DFT results

formula	symmetry	theory	result
MgPdS2Cl2	P-3m1	optB86b-vdW	unit-cell volume (6 atoms) 125.1 Å³; volume per atom 20.85 Å³
In6AsSb5	Pmm2, orthorhombic	PBEsol	unit-cell volume (12 atoms) 402.6 Å³
Pt2Ru2GeSi3	Pm	r²SCAN	unit cell volume 115.9 Å³; number of atoms in the cell 8
YSH	P-6m2, hexagonal	PET-OMat-S (machine-learned potential)	volume of the unit cell (Z = 1) 45.59 Å³